Computed values

1. MnZn2Te3 (Cc): r2SCAN+rVV10 11 component of the elastic stiffness tensor in Voigt notation 79.2 GPa, 12 component of the elastic stiffness tensor in Voigt notation 36.8 GPa, 13 component of the elastic stiffness tensor in Voigt notation 30.8 GPa, 22 component of the elastic stiffness tensor in Voigt notation 79.3 GPa, 23 component of the elastic stiffness tensor in Voigt notation 30.7 GPa, 33 component of the elastic stiffness tensor in Voigt notation 82.1 GPa
2. ZnLu2Ge2 (Immm): MACE-MPA-0 (machine-learned potential) lowest ω_opt(Γ) (< 0 if imaginary) 75.60 cm⁻¹
3. ZnPt6La2P (Pmmn): r2SCAN minimum Pt–P interatomic distance 2.34 Å, minimum Pt–Zn interatomic distance 2.51 Å, minimum La–Pt interatomic distance 3.08 Å
4. GaAlSe2 (I4/mcm): r2SCAN shifted to the HSE06 gap no(589 nm) 3.37, refractive index for 589 nm light polarised parallel to the c-axis 3.56